Calculated properties

rVV10 run on rhombohedral BiAsSe3 [R3m] finished: bulk modulus = 41 GPa
r²SCAN run on CaLu2O4 [Fd-3m], at 300 K finished: median free path (heat carriers) = 170 nm, median speed (heat carriers) = 2.7 km/s, median lifetime (heat carriers) = 57 ps
HSE06 with spin–orbit coupling run on trigonal Sc2Te3 (scandium sesquitelluride) [P-31c] finished: undoped Seebeck coefficient with scattering by density of states (300 K) = 891 μV/K, undoped Seebeck coefficient with scattering by density of states (600 K) = 450 μV/K, undoped Seebeck coefficient with scattering by density of states (900 K) = 306 μV/K
r²SCAN run on rhombohedral Mg3Si9B36C [R3m], 300 K finished: frequency below which heat is carried (90%) = 420 cm-1